{"compound": "MoRh2Al", "space_group": "I4/mmm", "method": "GGA-PBEsol", "unit cell volume [Å³]": 112.1, "number of atoms in the cell": 8}
{"compound": "RbI2", "space_group": "C2/m", "method": "r²SCAN", "unit cell volume [Å³]": 607.6, "number of formula units Z": 4}
{"compound": "TlMgScI2Br4", "space_group": "C2", "method": "LDA", "remark": "doubtful: it relaxed to a cell whose proportions differ from the given one's by over 8%", "unit cell volume [Å³]": 560.3, "number of atoms in the cell": 18}
{"compound": "orthorhombic cadmium orthostannate", "method": "GGA-PBEsol", "unit cell volume [Å³]": 177.0, "number of formula units Z": 2}
{"compound": "Fr2CuAgSO3", "space_group": "Cm", "method": "PET-MAD-S 1.6 (machine-learned potential)", "unit cell volume (Z = 2) [Å³]": 444.1}
{"compound": "V2Sn", "space_group": "I4/mmm", "method": "rVV10", "unit cell volume [Å³]": 97.50, "number of formula units Z": 2}
{"compound": "MgIn2O4 (magnesium indate)", "space_group": "Cmce", "method": "HSE", "unit cell volume [Å³]": 345.0, "number of atoms in the cell": 28, "volume per atom [Å³]": 12.32}
{"compound": "W3MoS2Te6", "space_group": "Pm", "method": "vdW-DF-cx", "unit cell volume (12 atoms) [Å³]": 283.7}
{"compound": "AlIn5N5As", "space_group": "P-6m2", "method": "rev-vdW-DF2", "unit cell volume [Å³]": 206.6, "number of formula units Z": 1, "volume per atom [Å³]": 17.22}
{"compound": "ScAsO3", "space_group": "R3m", "method": "HSE", "unit cell volume (hexagonal axes) [Å³]": 218.2, "number of atoms in the cell": 15}
{"compound": "Hg3In2Se6", "space_group": "R3", "method": "r2SCAN+rVV10", "unit cell volume (hexagonal axes) [Å³]": 951.7, "number of atoms in the cell": 33, "volume per atom [Å³]": 28.84}
{"compound": "Ba2InSbO6", "space_group": "P4/mmm", "method": "r²SCAN", "unit cell volume (Z = 1) [Å³]": 144.6, "volume per atom [Å³]": 14.46}
{"compound": "Mg3TiRh4", "space_group": "P4/mmm", "method": "r2SCAN+rVV10", "unit cell volume (8 atoms) [Å³]": 115.6, "volume per atom [Å³]": 14.45}
{"compound": "Ti2RhAl5", "space_group": "Cmmm", "method": "PET-MAD-S 1.6 (machine-learned potential)", "unit cell volume [Å³]": 240.1, "number of atoms in the cell": 16}
{"compound": "MgGaBi", "space_group": "F-43m", "method": "HSE", "unit cell volume [Å³]": 322.2, "number of formula units Z": 4, "volume per atom [Å³]": 26.85}
{"compound": "K2ZnO2", "space_group": "Cmc2_1", "method": "r²SCAN", "unit cell volume (Z = 4) [Å³]": 502.0, "volume per atom [Å³]": 25.10}
{"compound": "KGdO2", "space_group": "R-3m", "method": "r²SCAN", "unit cell volume (hexagonal axes, 12 atoms) [Å³]": 199.7}
{"compound": "TeBr3", "space_group": "Cm", "method": "r2SCAN+D4", "unit cell volume (Z = 4) [Å³]": 554.2}
{"compound": "zircon-type lutetium orthophosphate", "method": "r²SCAN", "unit cell volume (Z = 4) [Å³]": 276.5}
{"compound": "Nb4CN2", "space_group": "I4/mmm", "method": "SevenNet-0 (machine-learned potential)", "unit cell volume (Z = 2) [Å³]": 174.5}
{"compound": "beta-strontium carbodiimide", "method": "revPBE+D3", "unit cell volume (hexagonal axes) [Å³]": 211.6, "number of atoms in the cell": 12}
{"compound": "Lu11Y12HfO26(O2)11", "space_group": "P1", "method": "r²SCAN", "unit cell volume [Å³]": 897.8, "number of formula units Z": 1}
{"compound": "rhombohedral perovskite potassium niobium oxide", "method": "GGA-PBEsol", "unit cell volume (hexagonal axes) [Å³]": 192.5, "number of atoms in the cell": 15}
{"compound": "Li9PN2", "space_group": "R-3m", "method": "GGA-PBEsol", "unit cell volume (hexagonal axes) [Å³]": 485.2, "number of atoms in the cell": 36}